crystal, symmetry, theory, result
L12 FePd₃, "Pm3̄m, no. 221", DFT-PBEsol, magnetic moment 4.31 μB per formula unit
ZnMoO₄, "P2/c, no. 13", r2SCAN+D4, net magnetic moment per formula unit 0.00 μB
Fr₃TiTe₃, "C2/m, no. 12", r2SCAN+rVV10, net magnetic moment 0.00 μB per formula unit
Ta₂NbRh, "Fm3̄m, no. 225", DFT-r2SCAN, total magnetic moment 0.00 μB per formula unit